DFT results

InAl₅AsSb₅ (P3m1) by r²SCAN => unit-cell volume 351.4 Å³, number of formula units Z 1, volume per atom 29.29 Å³
ScHfSn (P4/nmm) by HSEsol+SOC => volume of the conventional unit cell 136.4 Å³, number of atoms in the cell 6, volume per atom 22.74 Å³
K₃InAs₂ (Ibam) by r²SCAN+rVV10 => unit cell volume 790.3 Å³, number of formula units Z 4
Ba₃Os₂O₉ (R3̄m) by GGA-PBE => unit-cell volume (hexagonal axes, Z = 3) 595.6 Å³
Sr₂HfTiO₆ (P4/mmm) by r²SCAN => volume of the unit cell 129.6 Å³, number of formula units Z 1
Cu₂GaAlTe₄ (I4̄) by r²SCAN+rVV10 => cell volume 432.3 Å³, number of formula units Z 2, volume per atom 27.02 Å³
ZnSO₄ (I4̄) by GGA-PBE => volume of the conventional unit cell 191.5 Å³, number of atoms in the cell 12
SrRh4Zn8 (I4/mmm) by r²SCAN => cell volume (Z = 2) 409.5 Å³
TlLaTeSe (P3m1) by r²SCAN => volume of the unit cell 143.5 Å³, number of atoms in the cell 4
ZnSiSb₂ (I4̄2d) by GGA-PBEsol => volume of the conventional unit cell 434.6 Å³, number of formula units Z 4
YbPtGe₂ (Immm) by r²SCAN => volume of the unit cell 617.3 Å³, number of formula units Z 8
BaTb₂Ir₆ (P3̄m1) by r²SCAN => unit-cell volume (Z = 2) 336.8 Å³